{"compound": "Cs3CuCoO5", "space_group": "C2/m", "method": "DFT (PBEsol)", "cell volume V (Z = 4) [Å³]": 914.0}
{"compound": "Sc6AsS5", "space_group": "C2/m", "method": "hybrid DFT (HSE06)", "cell volume V (Z = 2) [Å³]": 430.3}
{"compound": "PtTi", "space_group": "P4/nmm", "method": "DFT (PBEsol)", "cell volume V (Z = 2) [Å³]": 62.61, "volume per atom [Å³]": 15.65}
{"compound": "MgGeN2", "space_group": "R-3m", "method": "N12", "cell volume V (hexagonal axes) [Å³]": 110.1, "number of formula units Z": 3}
{"compound": "Sn3Ge2", "space_group": "Cm", "method": "GFN1-xTB (tight binding)", "cell volume V [Å³]": 402.9, "number of formula units Z": 4}
{"compound": "TiHfPb2O6", "space_group": "Amm2", "method": "DFT (PBEsol)", "cell volume V (20 atoms) [Å³]": 266.8, "volume per atom [Å³]": 13.34}
{"compound": "MnPbBaS4", "space_group": "Fdd2", "method": "r2SCAN+rVV10", "cell volume V [Å³]": 6167, "number of atoms in the cell": 224, "volume per atom [Å³]": 27.53}
{"compound": "HfS2", "space_group": "C2/m", "method": "PET-OMAD-S (machine-learned potential)", "cell volume V [Å³]": 389.2, "number of atoms in the cell": 18}
{"compound": "SrCdGe", "space_group": "P63/mmc", "method": "DFT (r2SCAN)", "cell volume V (Z = 2) [Å³]": 163.1}
{"compound": "CClN", "space_group": "R3m", "method": "r2SCAN+D3(BJ)", "cell volume V (hexagonal axes) [Å³]": 175.4, "number of atoms in the cell": 9}
{"compound": "ZnCd4SeTe4", "space_group": "I-4m2", "method": "SOGGA", "cell volume V [Å³]": 626.1, "number of formula units Z": 2}
{"compound": "SnGeO4", "space_group": "Cmmm", "method": "MACE-MPA-0 (machine-learned potential)", "cell volume V [Å³]": 133.5, "number of atoms in the cell": 12}
{"compound": "GaCuSi2", "space_group": "C2/m", "method": "DFT (r2SCAN)", "cell volume V (64 atoms) [Å³]": 1111}
{"compound": "InAs", "space_group": "Pa-3", "method": "DFT (r2SCAN)", "cell volume V (16 atoms) [Å³]": 417.4}
{"compound": "Sn2Cu2Ba", "space_group": "C2/m", "method": "HSEsol+SOC", "cell volume V [Å³]": 236.1, "number of formula units Z": 2}
{"compound": "GaBi3Se6", "space_group": "P3m1", "method": "r2SCAN+rVV10", "cell volume V (Z = 1) [Å³]": 281.9, "volume per atom [Å³]": 28.19}